Computed values

## rhombohedral CdPt<sub>2</sub>Rb<sub>2</sub> (R-3m)
r2SCAN+rVV10 results
bare plasma frequency ω<sub>pl</sub>: 4.19 eV
root-mean-square Fermi velocity: 7.49 ×10⁵ m/s
ρ<sub>0</sub> × λ: 21.5 ×10⁻¹⁶ Ω m²
minimum plasma frequency: 2.28 eV
highest plasma frequency ω<sub>p</sub> in any direction: 4.87 eV
ρλ product along the best axis: 16.1 ×10⁻¹⁶ Ω m²

## orthorhombic ZrCuYS<sub>4</sub> (Imma), T/K = 300
DFT-r2SCAN results
frequency at 50% cumulative lattice thermal conductivity: 38 1/cm
frequency at 90% cumulative lattice thermal conductivity: 119 1/cm

## orthorhombic SnCuAs<sub>2</sub> (Pmn2<sub>1</sub>)
DFT-r2SCAN results
Fermi-level DOS including spin-orbit effects: 0.44 per eV per atom

## tetragonal MnTa(103) surface (P4/nmm)
DFT-r2SCAN results
surface energy γ: 2.21 J/m²